At the r2SCAN+rVV10 level, Ta$_{2}$Ni(211) [I4/mcm] deposited on Nb$_{5}$Te$_{4}$(100) [I4/m] shows a work of separation of 2.19 J/m², a shortest distance across of 2.50 Å and a contact potential of 0.238 eV.

According to r2SCAN+U, Ruddlesden-Popper Sr$_{3}$Fe$_{2}$O$_{6}$ (T/K = 600) has a cubic forces at classical thermal displacements percent of harmonic of 22, a four phonon percent of heat carrying phonons scattering of 16 and a tunnelling percent of conductivity of 21.

At the DFT (r2SCAN) level, Cu$_{2}$AgAu$_{6}$ [#12] shows an elastic constant (C44) of 41.7 GPa, an elastic constant (C55) of 23.7 GPa, an elastic constant (C66) of 39.1 GPa, an elastic constant (C15) of 7.1 GPa, an elastic constant (C25) of 5.3 GPa and an elastic constant (C35) of -9.3 GPa.

According to DFT (r2SCAN), HfTa$_{5}$Nb$_{6}$ [#71] has a states at Fermi level with spin-orbit coupling of 1.37 per eV per atom and a cohesive energy with spin-orbit coupling of 6.78 eV/atom.

At the hybrid DFT (HSE06) level, Ag3TlZrS4 [P-43m] shows a lattice constant a of 6.312 Å, a density of 4.936 g/cm³, a mean distance to the nearest neighbour of 2.557 Å, a shortest distance from Ag to its first shell of neighbours of 2.642 Å and a longest distance from Ag to its first shell of neighbours of 2.642 Å.

At the DFT (r2SCAN) level, Ra$_{3}$Co$_{2}$H$_{12}$ [#164] shows an electron density of states mass of 3.1 m_e, an effective density of conduction states at 300 K of 1.3e+20 per cm³, a distance to the next conduction band of 0.73 eV, a hole mass of 35 m_e, a hole density of states mass of 32 m_e and an effective density of valence states at 300 K of 4.6e+21 per cm³.

At the r2SCAN+rVV10 shifted to the HSE06 gap level, Ca3GeCl8 [R-3m] shows a refractive index at 589 nm (across c) of 1.88 and a refractive index at 589 nm (along c) of 1.81.

At the DFT (r2SCAN) level, Pb2Sb2O4BrCl [Amm2] (+0.8% uniaxial strain along [001]) shows a theoretical band gap of 2.40 eV.

At the DFT (r2SCAN) level, SrPF [#63] shows a colour CIELAB (L*) of 65, a colour CIELAB (a*) of -10, a colour CIELAB (b*) of 40 and a colour CIELAB (C*) of 41.

According to DFT (r2SCAN), melt-quenched amorphous Zr–Cu–Ta–P (32 at.% Zr, 31 at.% Cu, 19 at.% Ta and 18 at.% P) (remark: a learned potential made the glass) has a density of 8.762 g/cm³ and a formation energy of -0.400 eV/atom.

At the hybrid DFT (HSE06) level, AgTi(SO$_{4}$)$_{2}$ [#12] shows a sizes of the largest moments within atomic spheres (Ti) of 0.72 μB.

According to DFT (r2SCAN), vacancy-assisted diffusion of substitutional P on As sites in GaAs [#216] (zinc-blende, charge state +1) has a migration barrier (in all three dimensions) of 2.58 eV and a top of the highest hop in which the guest moves of 2.58 eV.

According to r2SCAN+rVV10, Ti$_{2}$O$_{3}$(01$\bar{1}$2) [R$\bar{3}$c] deposited on Ag$_{2}$O$_{3}$(010) [Fdd2] (remark: this method failed a lab check: work of separation) has a work of separation of 6.96 J/m².

At the DFT (r2SCAN) level, LaRh$_{2}$O$_{6}$ [#162] shows a rms displacement along one axis at 298 K (La) of 0.091 Å, a rms displacement along one axis at 298 K (Rh) of 0.072 Å and a rms displacement along one axis at 298 K (O) of 0.100 Å.

According to DFT (r2SCAN), Zn2GaAl [C2/m] (remark: metallic, and in good metals electrons carry most of the heat) has a bulk over shear modulus of 4.07, a longitudinal sound speed of 4.23 km/s, a transverse sound speed of 1.82 km/s, a mean sound speed of 2.06 km/s, a Debye temperature of 246 K and a minimum lattice thermal conductivity of 0.71 W/(m K).

At the r2SCAN+U level, a neutral missing Ni atom ($\mathrm{V_{Ni}}$) in orthorhombic La$_{3}$Ni$_{2}$O$_{7}$ [#63] (Ni-rich regime) shows a unrelaxed formation energy of 4.37 eV and a change of net moment of -4 μB.

According to DFT (r2SCAN), Sr$_{2}$Zn$_{2}$Al [#71] has a shear modulus of 20.9 GPa, a Young's modulus of 51.9 GPa, a Poisson ratio of 0.24, a density of 4.18 g/cm³, a hydrostatic bulk modulus of 30.7 GPa and a universal anisotropy index of 2.5.

At the r2SCAN+rVV10 level, CaPuCl$_{6}$ [#148] shows an electron mass (along c) of 18 m_e.

At the SevenNet-0 (machine-learned potential) level, CaGa$_{2}$SiP$_{3}$N [#8] shows a shear modulus (Hill average) of 21.28 GPa, a Young's modulus (Hill average) of 57.18 GPa, a highest zone-centre vibration of the computed cell of 663.0 cm⁻¹, a Poisson's ratio (Hill average) of 0.344, a longitudinal speed of sound in a polycrystal of 5.080 km/s and a transverse speed of sound in a polycrystal of 2.479 km/s.

According to DFT (r2SCAN), CrAmOS$_{2}$ [#12] has an electrons per atom (filled shells, O 2p) of 4.8, a band centre from the valence band top (filled shells, O 2p) of -4.34 eV, an electrons per atom (filled shells, S 3p) of 4.6 and a band centre from the valence band top (filled shells, S 3p) of -3.30 eV.

According to DFT (r2SCAN), DyOs$_{2}$Si$_{2}$ [#139] has a states at Fermi level with spin-orbit coupling of 0.52 per eV per atom.

At the DFT (r2SCAN) level, Hf$_{2}$BBi [#194] shows a width of hyperbolic range of 0.00 eV and a mean interband ε2 from 800 to 2500 nm of 26.

According to DFT (r2SCAN), Ce$_{2}$N$_{2}$S [#164] has a distance to the next valence band of 0.54 eV.

According to HISS, Ga$_{2}$GeBi [#122] has a theoretical band gap of 0.00 eV.

At the hybrid DFT (HSE06) level, Al-site La complexed with a missing Al atom ($\mathrm{La_{Al}}$–$\mathrm{V_{Al}}$) in α-Al$_{2}$O$_{3}$ (remark: La_Al–v_Al(0) can rearrange into a lower defect; the host may rearrange around La_Al–v_Al(0); La_Al–v_Al can rearrange into a lower defect; v_Al can rearrange into a lower defect) shows a binding energy (positive if they attract) (La_Al(0) + v_Al(0) → La_Al–v_Al(0)) of 2.54 eV.

According to DFT (r2SCAN), Rb$_{2}$B$_{2}$P$_{2}$O$_{9}$ [#2] has a mean Bader basin volume (Rb) of 25.7 Å³, a mean Bader basin volume (B) of 1.1 Å³, a mean Bader basin volume (P) of 2.7 Å³ and a mean Bader basin volume (O) of 15.1 Å³.

At the PET-OMat-S (machine-learned potential) level, Zn4SeTe3 [P3m1] shows a lowest optical phonon at the zone centre (negative if imaginary) of 32.07 cm⁻¹, a mean lattice thermal conductivity at 300 K of 7.265 W/(m K), a lattice thermal conductivity across the c axis at 300 K of 7.559 W/(m K), a lattice thermal conductivity along the c axis at 300 K of 6.676 W/(m K) and a mean lattice thermal conductivity at 300 K with a single isotope of each element of 7.472 W/(m K).

At the DFT (r2SCAN) level, B2 YIn shows a bulk modulus of 61 GPa.

According to r2SCAN+rVV10, Na3BaSr2Bi3 [Amm2] has a distance to the next valence band of 0.03 eV.

According to DFT (r2SCAN), Ag2CrF8 [P-1] has a volume of 12.7 Å³ per atom.

According to hybrid DFT (HSE06), Ba$_{3}$LaY$_{2}$Cu$_{6}$O$_{14}$ [#42] has a theoretical band gap of 0.18 eV.

At the DFT (r2SCAN) level, melt-quenched amorphous W–Zr–Al (48 at.% W, 38 at.% Zr and 14 at.% Al) (remark: a learned potential made the glass; this method failed its lab check) shows a total thermal conductivity (100 K) of 1.91 W/(m K), a total thermal conductivity (150 K) of 2.73 W/(m K), a total thermal conductivity (200 K) of 3.52 W/(m K), a total thermal conductivity (250 K) of 4.31 W/(m K), a total thermal conductivity (400 K) of 6.70 W/(m K) and a total thermal conductivity (500 K) of 8.30 W/(m K).